At the PET-MAD, harmonic, on a structure that the potential relaxed and DFT didn't level, monoclinic La3Au5Si2 (space group Cm) shows a lowest zone-center optical phonon frequency (MLIP, imaginary shown as negative) of 30 cm^-1, a highest Γ-point phonon frequency without LO-TO splitting (machine-learning potential) of 307 cm^-1, a phonon ω_min over cell-doubling q (ML potential, < 0 if imaginary) of 16 cm^-1, a MLIP minimum phonon frequency ω_min (negative if imaginary, otherwise 0) of 0 cm^-1, a phonon ω_max (MLIP) of 309 cm^-1 and a mean phonon frequency ⟨ω⟩ (MLIP) of 114 cm^-1.

At the PET-OMat, harmonic, on a structure that the potential relaxed and DFT didn't level, Bi2FePdO6 (space group P-1) shows a lowest zone-center optical phonon frequency (MLIP, imaginary shown as negative) of 28 cm^-1, a highest Γ-point phonon frequency without LO-TO splitting (machine-learning potential) of 645 cm^-1, a phonon ω_min over cell-doubling q (ML potential, < 0 if imaginary) of -50 cm^-1, a MLIP minimum phonon frequency ω_min (negative if imaginary, otherwise 0) of -50 cm^-1 and a phonon ω_max (MLIP) of 645 cm^-1.